Compound; Space group; Theory; Remark; Formation energy [eV per atom]
Ga6Cu11Er2; R-3m, rhombohedral; r2SCAN; -; -0.28
HfNi2O4; Cmcm, orthorhombic; r2SCAN+U; -; -2.28
FeTlO2; P21, monoclinic; r2SCAN+U; -; -1.30
MgPdAuZn; F-43m; r2SCAN; -; -0.54
OsCrTa2; P4/mmm, tetragonal; RPA@r2SCAN; -; -0.30
C5H5ClN4; Cmce, orthorhombic; r2SCAN+rVV10; -; -0.06
Rh2Ru2WNb; Imm2, orthorhombic; TM; doubtful: it includes the strain energy of another functional's geometry; 0.13
NaRbCsP; P63mc, hexagonal; r2SCAN; -; -0.35
NaThAgAs2; P-3m1; HSEsol; -; -0.86
Ti2MnTl2S6; C2/m, monoclinic; r2SCAN; -; -1.16
SnAgLa; P-6m2, hexagonal; r2SCAN; -; -0.65
NpScBaO6; P-31c, trigonal; r2SCAN; -; -3.19